First-principles data

Within r2SCAN, intermetallic Ba2Mg5Ag5 in Pmmm is found to have a volume of the conventional unit cell (Z = 1) of 298.9 Å³.

SrNiO2 (strontium nickel oxide) in Pmmn was studied in r²SCAN+U, where its unit cell volume (8 atoms) equals 105.2 Å³.

Within r²SCAN+rVV10, Ba2SnI6 (barium tin iodide) in P-3 is found to have a volume of the unit cell of 364.0 Å³ and a number of formula units Z of 1.

Within rev-vdW-DF2, ordered Sb2Se0.5Te2.5 in Cm is found to have a volume of the unit cell (20 atoms) of 631.6 Å³.